bismuth orthophosphate (P2_1/m, No. 11), vacant O site, site 4f at 0.17 0.58 0.21, in the growth that favours it most
functional: r2SCAN with HSE06 band edges
remark: further charges may be stable
defect formation energy of the +2 charge state for E_F at the valence band edge: -3.82 eV
defect formation energy of the +1 charge state for E_F at the valence band edge: -0.67 eV
defect formation energy of the 0 charge state for E_F at the valence band edge: 1.60 eV

FrAuTl2 (Cmcm, No. 63)
functional: DFT-r2SCAN
volume: 35.6 Å3/atom

HfCo4Pd (F-43m, No. 216)
functional: DFT-r2SCAN
ħω_p (intraband, unscreened): 3.69 eV
lowest plasmon energy: 9.35 eV
−ε′/ε″ (633 nm): 0.36
solar absorptivity of the opaque material: 36 %
daylight transmission at 10 nm thickness: 23 %
avg. Im ε_inter for λ from 800 to 2500 nm: 55

C2H8NO3P (P212121)
functional: r2SCAN+rVV10 shifted to the HSE06 gap
long-wavelength refractive index: 1.56
optical dielectric constant: 2.44
real part of the complex refractive index at 589 nm: 1.57
optical birefringence (λ → ∞): 0.022
birefringence at a wavelength of 589 nm: 0.022
Abbe number: 76

Sc3S4 (I4/mmm)
functional: DFT-r2SCAN
ρ_ph(300 K) along the best-conducting direction (r2SCAN): 23.85 μΩ cm
resistivity anisotropy ρ_max/ρ_min (r2SCAN): 1.26
r2SCAN electron-phonon resistivity at 77 K in the Ziman approximation: 2.23 μΩ cm
phonon-limited (1/ρ)(dρ/dT) at T = 300 K from r2SCAN: 0.401 % per K
r2SCAN Drude scattering time τ at 300 K: 14.5 fs
Drude plasma frequency calculated with r2SCAN: 3.62 eV

SrSm2Al2O7 (I4/mmm), holes
functional: DFT-HSE06
300 K Seebeck coefficient when doped to 1e+18 carriers per cubic centimeter: 618 μV/K
300 K Seebeck coefficient when doped to 1e+19 carriers per cubic centimeter: 420 μV/K
300 K Seebeck coefficient when doped to 1e+20 carriers per cubic centimeter: 227 μV/K
300 K Seebeck coefficient when doped to 1e+21 carriers per cubic centimeter: 82 μV/K

FeNiAl2 (P4/mmm, No. 123), Au-on-Ni substitution, 1 in 8
functional: DFT-HSE06
substitution energy: 0.74 eV

LaCuS2 (P21/c), Mg on La's site
functional: r2SCAN with HSE06 band edges
trap level E_t − E_v (+1/−1): 0.24 eV
trap depth E_c − E_t (+1/−1): 1.96 eV

YScMg6 (P4/mmm, No. 123)
functional: DFT-r2SCAN
Y-site V_zz: 0.44 ×10²¹ V/m²
EFG asymmetry (Y): 0.00
Sc-site V_zz: -0.72 ×10²¹ V/m²
EFG asymmetry (Sc): 0.00
magnitude of the Sc quadrupole coupling constant: 3.83 MHz
highest zero-field quadrupole resonance frequency of the Sc nuclei: 0.822 MHz

InAs0.6875P0.3125/Hg0.25Zn0.75Te heterojunction, (110) orientation, at the in-plane lattice constant of GaSb
functional: HSE06 + SOC
VBO (InAs0.6875P0.3125 − Hg0.25Zn0.75Te): -0.194 eV
calculated energy gap of InAs0.6875P0.3125: 0.421 eV
calculated energy gap of Hg0.25Zn0.75Te: 1.288 eV

Sr3Co(CN)3 (P6_3/m, No. 176)
functional: r2SCAN + SOC
remark: The undoped crystal's own electrons and holes change the coefficient by 10 μV/K or more up to 10¹⁸ per cm³ at 900 K, and the second set's often at heavier doping and lower temperature too. Those values hang on the gap, and on giving electrons and holes the same relaxation time. r2SCAN usually makes a gap too narrow. HSE06 gives these bands a gap of 1.68 eV
n_i at 900 K: 2e+17 cm^-3

Li3Cu4Ga2 (P-3m1, No. 164)
functional: DFT-r2SCAN
interband part of Im ε(ω) at a photon energy of 3 eV: 3.8
interband part of Im ε(ω) at a photon energy of 5 eV: 6.2

chalcopyrite GaAlP2
functional: optB88-vdW
volume: 20.9 Å3/atom

ZnGa4As4S (R3m, No. 160)
functional: r2SCAN+rVV10
elastic shear modulus: 45 GPa
modulus of elasticity: 113 GPa

ScRh2Ag (P4/mmm, No. 123)
functional: DFT-r2SCAN
formation energy from the elements: -0.46 eV per atom

La2Pd4Si4ON (P4/mmm, No. 123)
functional: MACE-MPA-0 (machine-learned potential)
arithmetic mean of the Voigt and Reuss shear moduli: 35.66 GPa
Hill-averaged Young's modulus: 98.22 GPa
elastic stiffness c11: 155.1 GPa
elastic stiffness c12: 104.3 GPa
elastic stiffness c13: 120.6 GPa
elastic stiffness c33: 234.9 GPa

V2CoPt9 (P4/mmm)
functional: DFT-r2SCAN
atomisation energy per atom including spin-orbit effects: 5.40 eV per atom

Mg4Ag3Ga (P4/mmm, No. 123)
functional: DFT-r2SCAN
bulk elastic modulus: 66 GPa

melt-quenched amorphous Hf0.52Si0.32Sr0.16Ox
functional: r2SCAN with HSE06's shift
remark: a learned potential made the glass
calculated Tauc optical gap: 5.856 eV
RI at 633 nm: 1.814

crystalline HfMo on an amorphous HfSiO4 substrate, interfacial oxygen 7 nm⁻²
functional: DFT-r2SCAN
remark: a learned potential made the glass; this method failed its lab check
EWF: 4.029 eV

PaPd5Hg2 (P4/mmm, No. 123)
functional: DFT-r2SCAN
magnetic moment per atom: 0.00 μB/atom

Fe4CoGe2 (R-3m, No. 166)
functional: phonons alone in PBEsol, with the spins held in order, at 300 K
phonon-limited electron MFP at 300 K: 6.5 nm
phonon contribution to the electrical resistivity at 300 K: 19.89 μΩ cm

Ca3GaAlGe2 (Imm2, No. 44)
functional: DFT-r2SCAN
volume: 24.4 Å3/atom

melt-quenched amorphous Hf0.31Zr0.29La0.21Nb0.19Ox
functional: r2SCAN+rVV10
remark: a learned potential made the glass
volumetric mass density: 6.58 g cm⁻³

Sc2MgPd4Ga (P4/mmm, No. 123)
functional: DFT-r2SCAN
ρλ product along the least favorable axis: 9.93 ×10⁻¹⁶ Ω m²

La4RhSb (C2/c, No. 15)
functional: DFT-r2SCAN
calculated energy gap including spin-orbit interaction: 0.00 eV

Na4Fe2RuOsO12 (P-1, No. 2)
functional: r2SCAN+U
maximum magnetic moment on an individual atom: 3.90 μB
μ_0M_s: 0.43 T
Fermi-level spin polarization magnitude: 100 %
E(lowest non-FM order) − E(FM): 26 meV per magnetic atom

Fr2LiCeBr6 (Fm-3m)
functional: r2SCAN+U
calculated direct gap E_g^dir: 2.12 eV
calculated energy gap including spin-orbit interaction: 2.05 eV

(011)-oriented Mn(H2PO4)2·2H2O surface (P2_1/c, No. 14), half a layer of H4O2 termination above O, PO, H, HO, O, half a layer of H4O2 and H
functional: r2SCAN+U+rVV10
offset of the empty surface band minimum below the bulk CBM: 0.26 eV
isotropic part of the surface stress tensor (positive for tension): 0.5 N/m

PbInS2Br (P2_1/m, No. 11)
functional: r2SCAN+rVV10
electron mass 5° off the c-axis: 0.25 mₑ
electron eff. mass (5° off the (100) normal): 0.70 mₑ
m_e*[010]: 0.81 mₑ

hexagonal CdSe(11-20)/CaGeN2(110) stack
functional: r2SCAN+rVV10 with HSE06 band edges
VBO (CdSe − CaGeN2): 0.39 eV
CBO (CdSe − CaGeN2): -2.16 eV

Sr4FePtO8 (Cmmm, No. 65)
functional: r2SCAN+U
average phonon frequency: 270 1/cm
Debye temperature θ_D from the average phonon frequency: 519 K
widest phononic band gap: 41 1/cm
zero-point vibrational energy (ZPVE): 50.3 meV/atom
specific heat at constant volume at 298 K: 0.405 kJ/(kg K)